Computed values

Crystal	Space group	Case	Method	Remark	Result
GaEuLiF6	P-31c, No. 163	-	r²SCAN	-	calculated band gap 0.20 eV
In2Zr4BN	P-3m1, No. 164	-	r²SCAN	-	states at the Fermi level per eV per atom of its element (Zr 4d) 0.59; states at the Fermi level per eV per atom of its element (In 5s) 0.030; states at the Fermi level per eV per atom of its element (In 5p) 0.17; states at the Fermi level per eV per atom of its element (B 2p) 0.12; states at the Fermi level per eV per atom of its element (N 2p) 0.029
N2H8NaCrF6	Fm-3m, No. 225	-	r2SCAN+U	-	magnetisation 0.23 T
Ni3MnNb2	P6_3/mmc, No. 194	-	r²SCAN	-	magnetisation 0.38 T; spin polarisation at Fermi level 30 %
ordered In1.5Ga0.5O3	R-3, No. 148	(21-34) surface plane, top layer InO, then InO2	r²SCAN	-	calculated gap at face 0.99 eV
Sn2InSb	I-42d, No. 122	(112) surface plane	r2SCAN+rVV10	-	surface energy 0.53 J/m2
LaNiRuAs2	P4/nmm	-	r²SCAN	-	calculated band gap 0.00 eV
Co5MnTa2B2	P4/mbm, No. 127	-	r²SCAN	-	bulk modulus 252 GPa
UAc2As2N2	C2/m, No. 12	-	r2SCAN shifted to the HSE06 gap	-	refractive index at 589 nm (nearly perpendicular to the bc plane) 3.37; refractive index at 589 nm (at 9° from c) 3.94; refractive index at 589 nm (along b) 4.26
Sc2ZnN	Cmcm	-	r2SCAN, Reuss's bound at 300 K	-	Reuss bulk modulus at 300 K by r2SCAN 107.7 GPa
Al6FeGe2	P-62m, No. 189	neutral Ge vacancy, μ_Ge at the Ge-rich limit	r²SCAN	-	formation energy 1.39 eV
Cu6LaSi2	P4/mmm, No. 123	-	r²SCAN	-	nearest neighbours (Cu–Si) 2.39 Å; nearest neighbours (Cu–Cu) 2.49 Å; nearest neighbours (La–Si) 3.18 Å
MoBa3N4	P-43m, No. 215	-	the learned potential PET-MAD, at its own relaxed structure and not DFT's	-	volume in a learned potential, at its own relaxed structure 22.14 Å³ per atom; formation energy in a learned potential, at its own relaxed structures -0.850 eV per atom; energy above rivals in a learned potential, at its own relaxed structures 243 meV per atom
Co3Fe	P2/m, No. 10	-	r²SCAN	-	resistivity times mean free path along worst axis 8.22 ×10⁻¹⁶ Ω m²; spin polarisation of current 64 %
HfLa3Tl3Se8	R-3m, No. 166	-	r2SCAN+rVV10	-	electrons per atom (filled shells, Tl 6s) 1.9; band centre from the valence band top (filled shells, Tl 6s) -4.48 eV; electrons per atom (filled shells, Tl 6p) 0.9; electrons per atom (filled shells, La 5d) 1.8; electrons per atom (filled shells, La 4f) 0.2; band centre from the valence band top (filled shells, La 4f) -1.49 eV
LaCoGeSi2	I4mm	-	r²SCAN	-	shear modulus 69.5 GPa; Young's modulus 173 GPa; Poisson ratio 0.25; density 6.26 g/cm³; hydrostatic bulk modulus 114 GPa; universal anisotropy index 0.02
Al4Ni3	Ia-3d, No. 230	Al_Ni + Ni_Al antisite pair, charge: 0	r²SCAN	-	energy to exchange two nearby atoms 2.52 eV
CaBaPCl	R3m, No. 160	-	r2SCAN+rVV10	-	electrons per atom (filled shells, Ba 5p) 6.0; band centre from the valence band top (filled shells, Ba 5p) -12.70 eV; electrons per atom (filled shells, P 3p) 5.0; band centre from the valence band top (filled shells, P 3p) -0.52 eV; electrons per atom (filled shells, Cl 3p) 5.8; band centre from the valence band top (filled shells, Cl 3p) -4.68 eV
MgZn5Se4Te2	P3m1	-	HSE	-	calculated band gap 1.58 eV
V2MgO6	C2/m, No. 12	-	GW (G0W0 from HSE06)	doubtful: a label or description may not fit the structure that was computed	calculated band gap 5.41 eV
ordered LiZnP0.5Sb0.5	R3m, No. 160	-	GGA-PBEsol	-	lowest optical phonon at the zone centre (negative if imaginary) 62.47 cm⁻¹
HfSiO4	I41/amd	Si vacancy	r²SCAN	v_Si(-4) may not be converged; v_Si can rearrange into a lower defect	transition level above valence band (-1/-4) 2.14 eV
C9H9NO5S	P-1, No. 2	-	r2SCAN+rVV10	-	field gradient Vzz (N) 2.55 ×10²¹ V/m²; field gradient's asymmetry (N) 0.45; quadrupole coupling size (N) 1.26 MHz; highest NQR line (N) 1.09 MHz; field gradient Vzz (S) 7.77 ×10²¹ V/m²; field gradient's asymmetry (S) 0.03
VDyO4	I4_1/amd, No. 141	-	r²SCAN	-	isochoric specific heat at 298 K 0.400 J/(g K)